Formula, Symmetry, Functional, Remark, Result
monoclinic CuPaBO5, C2/c, DFT-r2SCAN, -, energy above hull 60 meV/atom; cohesive energy 6.47 eV/atom; density 7.36 g/cm³; formation energy with spin-orbit coupling -2.648 eV/atom
tetragonal CoNi2Cu, P4/mmm, DFT-r2SCAN, -, lattice constant a 2.483 Å; lattice constant c 6.984 Å; density 9.251 g/cm³; mean distance to the nearest neighbour 2.454 Å; mean distance from Co to its 12 nearest neighbours 2.457 Å
monoclinic RbNpVO6, C2, DFT-r2SCAN, -, formation energy -2.7 eV per atom
trigonal YZn2P2, P-3m1, DFT-r2SCAN, "metallic, and in good metals electrons carry most of the heat", bulk over shear modulus 2.20; longitudinal sound speed 5.36 km/s; transverse sound speed 2.85 km/s; mean sound speed 3.19 km/s; Debye temperature 359 K; minimum lattice thermal conductivity 0.88 W/(m K)
KMnHP3O10, P-1, r2SCAN+U, -, mean Bader basin volume (K) 21.6 Å³; mean Bader basin volume (Mn) 7.8 Å³; mean Bader basin volume (H) 1.1 Å³; mean Bader basin volume (P) 2.9 Å³; mean Bader basin volume (O) 16.5 Å³
Pm-3m Cu3Au(110) on Pnma CaSc2O4(001), -, r2SCAN+rVV10, -, shortest distance across 1.91 Å; interface dipole 1.16 eV
rhombohedral Al4Sb3As, R-3m, DFT-r2SCAN, -, volume 22 Å³ per atom
monoclinic silver diphosphide (AgP2), P2_1/c, HSE06 + SOC, -, "undoped conductivity over relaxation time (best conducting, 600 K) 3.7e-05 ×10¹⁸ per Ω m s; undoped conductivity over relaxation time (best conducting, 900 K) 0.0040 ×10¹⁸ per Ω m s; undoped conductivity over relaxation time (second, 600 K) 3.6e-05 ×10¹⁸ per Ω m s; undoped conductivity over relaxation time (second, 900 K) 0.0039 ×10¹⁸ per Ω m s; undoped conductivity over relaxation time (third, 600 K) 1.8e-05 ×10¹⁸ per Ω m s; undoped conductivity over relaxation time (third, 900 K) 0.0021 ×10¹⁸ per Ω m s"
tetragonal Mg5GaSn, P4/mmm, DFT-r2SCAN, -, lattice constant a 4.661 Å; lattice constant c 7.096 Å; density 3.339 g/cm³; mean distance to the nearest neighbour 2.867 Å
monoclinic Sr8Cu4Mn6O15S4, C2/m, DFT-HSE06, -, calculated band gap 0.0 eV
Cr2SiO4, Fddd, r2SCAN+U and HSE06, -, electronic permittivity 3.76; ionic permittivity 7.15; refractive index 1.94; birefringence 0.112; reflectance below the gap 0.102; electronic polarisability 8.81 Å³ per formula unit
MgVSiO4, P4122, DFT-r2SCAN, -, shear modulus 115 GPa; Young's modulus 290 GPa